{"formula": "cesium indium telluride Cs5InTe3", "sg": "P1, triclinic", "xc": "r²SCAN", "conventional cell volume [Å³]": 475.1, "number of formula units Z": 1}
{"formula": "Cr2Rh2C", "sg": "R-3m", "xc": "vdW-DF2", "conventional cell volume (hexagonal axes, 15 atoms) [Å³]": 183.8}
{"formula": "V6SnGe", "sg": "Pm-3", "xc": "r²SCAN", "conventional cell volume (8 atoms) [Å³]": 113.3}
{"formula": "ruthenium arsenide RuAs4", "sg": "C222_1, orthorhombic", "xc": "optB88-vdW", "conventional cell volume [Å³]": 400.0, "number of formula units Z": 4}